compound  space group  system  theory  result
Ag1 Co4 Cu5 La2  Pmmm, orthorhombic  double counting: fixed, bands: r2scan, kelvin: 600  r2SCAN+DMFT at 600 K with a fixed double counting, paramagnetic  paramagnet's gap by DMFT 0.0 eV
N5 Sc4 Ti1  C2/m, monoclinic  double counting: following, bands: r2scan, kelvin: 600  r2SCAN+DMFT at 600 K, paramagnetic  paramagnet's gap by DMFT 0.0 eV; mass enhancement by DMFT 1.06; electronic heat capacity coefficient γ by DMFT, per formula unit 4.0 mJ/(mol K²); lasting local moment by DMFT 0.03 μB; instantaneous local moment by DMFT 1.314 μB